Cs2PuS4Y (P2/m)
functional: r2SCAN+rVV10
energy above hull: 3 meV/atom
cohesive energy: 4.80 eV/atom
density: 5.13 g/cm³
formation energy with spin-orbit coupling: -2.056 eV/atom

O6SiSnZr (C2/m)
functional: r2SCAN+rVV10
energy above competing phases: 67 meV/atom
cohesive energy: 6.39 eV/atom

Al2AsIn2P3 (R3m)
functional: LAK
remark: doubtful: it includes the strain energy of another functional's geometry
energy of formation: -0.5 eV per atom

As3Cr3Rb2 (Amm2)
functional: r2SCAN
energy of formation: -0.4 eV per atom